Calculated properties

Task: estimate the r2SCAN meta-GGA result for Dy2S3 in No. 62 (at 300 K).
Answer: median free path (heat carriers) 22 nm, median speed (heat carriers) 2.2 km/s and median lifetime (heat carriers) 8.5 ps

Task: estimate the DFT (PBEsol) result for Ce2Co2Si5Ge in No. 38.
Answer: energy of formation -0.75 eV per atom

Q: What does DFT (PBEsol) give for A15 Cr3Pt in Pm-3n (at 5 GPa)?
A: The density of states within about 0.2 eV of the Fermi level is 1.381 states/eV per atom.

Task: estimate the DFT (PBEsol) result for Ba2AgCu in No. 160.
Answer: bulk modulus 18 GPa